Calculated properties

Within r2SCAN+rVV10, Cl$_{6}$InK$_{2}$Na (#14) is found to have a r.m.s. amplitude of vibration of indium parallel to the a axis at 298 K of 0.126 Å, a r.m.s. amplitude of vibration of indium parallel to the b axis at 298 K of 0.118 Å, an rms vibrational amplitude of indium in the c direction at 298 K of 0.122 Å, a r.m.s. amplitude of vibration of chlorine parallel to the a axis at 298 K of 0.168 Å, a r.m.s. amplitude of vibration of chlorine parallel to the b axis at 298 K of 0.162 Å and an rms vibrational amplitude of chlorine in the c direction at 298 K of 0.165 Å.
colquiriite AlCaF$_{6}$Li was studied in r²SCAN, where its rms vibrational amplitude of fluorine in the c direction at 298 K equals 0.111 Å and its root mean square atomic displacement (F, ⊥ c, 298 K) equals 0.105 Å.
Within r²SCAN, Bi$_{2}$IrO$_{6}$ (#7) is found to have a r.m.s. amplitude of vibration of bismuth parallel to the a axis at 298 K of 0.085 Å, a r.m.s. amplitude of vibration of bismuth parallel to the b axis at 298 K of 0.077 Å, an rms vibrational amplitude of bismuth in the c direction at 298 K of 0.084 Å, a r.m.s. amplitude of vibration of iridium parallel to the a axis at 298 K of 0.063 Å, a r.m.s. amplitude of vibration of iridium parallel to the b axis at 298 K of 0.053 Å and an rms vibrational amplitude of iridium in the c direction at 298 K of 0.056 Å.
Sr4Hf3SnO12 (P-1) was studied in r²SCAN, where its r.m.s. amplitude of vibration of strontium parallel to the a axis at 298 K equals 0.082 Å, its r.m.s. amplitude of vibration of strontium parallel to the b axis at 298 K equals 0.088 Å, its rms vibrational amplitude of strontium in the c direction at 298 K equals 0.084 Å, its r.m.s. amplitude of vibration of hafnium parallel to the a axis at 298 K equals 0.054 Å, its r.m.s. amplitude of vibration of hafnium parallel to the b axis at 298 K equals 0.054 Å and its rms vibrational amplitude of hafnium in the c direction at 298 K equals 0.054 Å.
Ca2Ge (Pnma) was studied in r²SCAN, where its r.m.s. amplitude of vibration of calcium parallel to the a axis at 298 K equals 0.121 Å, its r.m.s. amplitude of vibration of calcium parallel to the b axis at 298 K equals 0.119 Å, its rms vibrational amplitude of calcium in the c direction at 298 K equals 0.113 Å, its r.m.s. amplitude of vibration of germanium parallel to the a axis at 298 K equals 0.114 Å, its r.m.s. amplitude of vibration of germanium parallel to the b axis at 298 K equals 0.103 Å and its rms vibrational amplitude of germanium in the c direction at 298 K equals 0.102 Å.
Within r²SCAN, double perovskite Sr2ZnUO6 is found to have a r.m.s. amplitude of vibration of uranium parallel to the a axis at 298 K of 0.064 Å, a r.m.s. amplitude of vibration of uranium parallel to the b axis at 298 K of 0.063 Å, an rms vibrational amplitude of uranium in the c direction at 298 K of 0.062 Å, a r.m.s. amplitude of vibration of oxygen parallel to the a axis at 298 K of 0.097 Å, a r.m.s. amplitude of vibration of oxygen parallel to the b axis at 298 K of 0.100 Å and an rms vibrational amplitude of oxygen in the c direction at 298 K of 0.097 Å.
Within r²SCAN, LiCu2BP2O8(OH)2 (C2/c) is found to have a r.m.s. amplitude of vibration of hydrogen parallel to the a axis at 298 K of 0.207 Å, a r.m.s. amplitude of vibration of hydrogen parallel to the b axis at 298 K of 0.229 Å, an rms vibrational amplitude of hydrogen in the c direction at 298 K of 0.151 Å, a r.m.s. amplitude of vibration of boron parallel to the a axis at 298 K of 0.076 Å, a r.m.s. amplitude of vibration of boron parallel to the b axis at 298 K of 0.083 Å and an rms vibrational amplitude of boron in the c direction at 298 K of 0.085 Å.
Ag2GeO3 (Cmc21) was studied in r²SCAN, where its r.m.s. amplitude of vibration of silver parallel to the a axis at 298 K equals 0.166 Å, its r.m.s. amplitude of vibration of silver parallel to the b axis at 298 K equals 0.158 Å, its rms vibrational amplitude of silver in the c direction at 298 K equals 0.167 Å, its r.m.s. amplitude of vibration of germanium parallel to the a axis at 298 K equals 0.112 Å, its r.m.s. amplitude of vibration of germanium parallel to the b axis at 298 K equals 0.081 Å and its rms vibrational amplitude of germanium in the c direction at 298 K equals 0.090 Å.
Within r²SCAN, Ba$_{6}$F$_{34}$Mg$_{11}$ (#2) is found to have a r.m.s. amplitude of vibration of barium parallel to the a axis at 298 K of 0.097 Å, a r.m.s. amplitude of vibration of barium parallel to the b axis at 298 K of 0.089 Å, an rms vibrational amplitude of barium in the c direction at 298 K of 0.093 Å, a r.m.s. amplitude of vibration of magnesium parallel to the a axis at 298 K of 0.082 Å, a r.m.s. amplitude of vibration of magnesium parallel to the b axis at 298 K of 0.081 Å and an rms vibrational amplitude of magnesium in the c direction at 298 K of 0.082 Å.
Ca$_{3}$CuIrO$_{6}$ (#15) was studied in r²SCAN, where its r.m.s. amplitude of vibration of iridium parallel to the a axis at 298 K equals 0.059 Å, its r.m.s. amplitude of vibration of iridium parallel to the b axis at 298 K equals 0.061 Å, its rms vibrational amplitude of iridium in the c direction at 298 K equals 0.055 Å, its r.m.s. amplitude of vibration of oxygen parallel to the a axis at 298 K equals 0.088 Å, its r.m.s. amplitude of vibration of oxygen parallel to the b axis at 298 K equals 0.102 Å and its rms vibrational amplitude of oxygen in the c direction at 298 K equals 0.082 Å.
Within r²SCAN, BaF$_{5}$Y (#15) is found to have a r.m.s. amplitude of vibration of barium parallel to the a axis at 298 K of 0.083 Å, a r.m.s. amplitude of vibration of barium parallel to the b axis at 298 K of 0.092 Å, an rms vibrational amplitude of barium in the c direction at 298 K of 0.098 Å, a r.m.s. amplitude of vibration of yttrium parallel to the a axis at 298 K of 0.077 Å, a r.m.s. amplitude of vibration of yttrium parallel to the b axis at 298 K of 0.076 Å and an rms vibrational amplitude of yttrium in the c direction at 298 K of 0.075 Å.
Within r²SCAN, β-Al$_{2}$O$_{5}$Ti (#63) is found to have a r.m.s. amplitude of vibration of oxygen parallel to the a axis at 298 K of 0.074 Å, a r.m.s. amplitude of vibration of oxygen parallel to the b axis at 298 K of 0.065 Å and an rms vibrational amplitude of oxygen in the c direction at 298 K of 0.070 Å.
Within r2SCAN+U+rVV10, CrSiF$_{6}$·4H$_{2}$O (#14) is found to have a r.m.s. amplitude of vibration of silicon parallel to the a axis at 298 K of 0.123 Å, a r.m.s. amplitude of vibration of silicon parallel to the b axis at 298 K of 0.102 Å, an rms vibrational amplitude of silicon in the c direction at 298 K of 0.106 Å, a r.m.s. amplitude of vibration of oxygen parallel to the a axis at 298 K of 0.152 Å, a r.m.s. amplitude of vibration of oxygen parallel to the b axis at 298 K of 0.125 Å and an rms vibrational amplitude of oxygen in the c direction at 298 K of 0.145 Å.
CdK$_{2}$Sn (#63) was studied in r²SCAN, where its r.m.s. amplitude of vibration of tin parallel to the a axis at 298 K equals 0.175 Å, its r.m.s. amplitude of vibration of tin parallel to the b axis at 298 K equals 0.136 Å and its rms vibrational amplitude of tin in the c direction at 298 K equals 0.148 Å.
Within r²SCAN, FeGeTa (#62) is found to have a r.m.s. amplitude of vibration of germanium parallel to the a axis at 298 K of 0.065 Å, a r.m.s. amplitude of vibration of germanium parallel to the b axis at 298 K of 0.064 Å and an rms vibrational amplitude of germanium in the c direction at 298 K of 0.070 Å.
CaO$_{5}$Ti$_{2}$ (#55) was studied in r²SCAN, where its r.m.s. amplitude of vibration of oxygen parallel to the a axis at 298 K equals 0.091 Å, its r.m.s. amplitude of vibration of oxygen parallel to the b axis at 298 K equals 0.080 Å and its rms vibrational amplitude of oxygen in the c direction at 298 K equals 0.073 Å.
baddeleyite-type FOSc was studied in r²SCAN, where its r.m.s. amplitude of vibration of fluorine parallel to the a axis at 298 K equals 0.084 Å, its r.m.s. amplitude of vibration of fluorine parallel to the b axis at 298 K equals 0.103 Å and its rms vibrational amplitude of fluorine in the c direction at 298 K equals 0.105 Å.
Within r²SCAN, O$_{4}$Sr$_{2}$Zr (#55) is found to have a r.m.s. amplitude of vibration of oxygen parallel to the a axis at 298 K of 0.078 Å, a r.m.s. amplitude of vibration of oxygen parallel to the b axis at 298 K of 0.082 Å and an rms vibrational amplitude of oxygen in the c direction at 298 K of 0.077 Å.
Within r2SCAN+rVV10, Nd3AgSiSe7 (P6_3) is found to have an rms vibrational amplitude of silver in the c direction at 298 K of 0.148 Å, a root mean square atomic displacement (Ag, ⊥ c, 298 K) of 0.100 Å, an rms vibrational amplitude of neodymium in the c direction at 298 K of 0.089 Å, a root mean square atomic displacement (Nd, ⊥ c, 298 K) of 0.090 Å, an rms vibrational amplitude of silicon in the c direction at 298 K of 0.078 Å and a root mean square atomic displacement (Si, ⊥ c, 298 K) of 0.091 Å.
Within r²SCAN, Mg$_{2}$PtSi (#194) is found to have an rms vibrational amplitude of magnesium in the c direction at 298 K of 0.085 Å, a root mean square atomic displacement (Mg, ⊥ c, 298 K) of 0.097 Å, an rms vibrational amplitude of platinum in the c direction at 298 K of 0.073 Å, a root mean square atomic displacement (Pt, ⊥ c, 298 K) of 0.068 Å, an rms vibrational amplitude of silicon in the c direction at 298 K of 0.115 Å and a root mean square atomic displacement (Si, ⊥ c, 298 K) of 0.068 Å.
Ga$_{2}$Mg$_{2}$N$_{4}$Sr (#8) was studied in r²SCAN, where its r.m.s. amplitude of vibration of strontium parallel to the a axis at 298 K equals 0.085 Å, its r.m.s. amplitude of vibration of strontium parallel to the b axis at 298 K equals 0.084 Å, its rms vibrational amplitude of strontium in the c direction at 298 K equals 0.086 Å, its r.m.s. amplitude of vibration of magnesium parallel to the a axis at 298 K equals 0.072 Å, its r.m.s. amplitude of vibration of magnesium parallel to the b axis at 298 K equals 0.068 Å and its rms vibrational amplitude of magnesium in the c direction at 298 K equals 0.075 Å.
Within r2SCAN+rVV10, BaP3 (C2/m) is found to have a r.m.s. amplitude of vibration of barium parallel to the a axis at 298 K of 0.102 Å, a r.m.s. amplitude of vibration of barium parallel to the b axis at 298 K of 0.109 Å, an rms vibrational amplitude of barium in the c direction at 298 K of 0.102 Å, a r.m.s. amplitude of vibration of phosphorus parallel to the a axis at 298 K of 0.103 Å, a r.m.s. amplitude of vibration of phosphorus parallel to the b axis at 298 K of 0.096 Å and an rms vibrational amplitude of phosphorus in the c direction at 298 K of 0.101 Å.
Within r2SCAN+rVV10, I$_{12}$MnTb$_{7}$ (#148) is found to have an rms vibrational amplitude of terbium in the c direction at 298 K of 0.112 Å, a root mean square atomic displacement (Tb, ⊥ c, 298 K) of 0.109 Å, an rms vibrational amplitude of manganese in the c direction at 298 K of 0.105 Å, a root mean square atomic displacement (Mn, ⊥ c, 298 K) of 0.098 Å, an rms vibrational amplitude of iodine in the c direction at 298 K of 0.138 Å and a root mean square atomic displacement (I, ⊥ c, 298 K) of 0.135 Å.
Within r2SCAN+U, NiTe6O13 (R-3) is found to have an rms vibrational amplitude of nickel in the c direction at 298 K of 0.082 Å, a root mean square atomic displacement (Ni, ⊥ c, 298 K) of 0.084 Å, an rms vibrational amplitude of tellurium in the c direction at 298 K of 0.079 Å, a root mean square atomic displacement (Te, ⊥ c, 298 K) of 0.090 Å, an rms vibrational amplitude of oxygen in the c direction at 298 K of 0.102 Å and a root mean square atomic displacement (O, ⊥ c, 298 K) of 0.105 Å.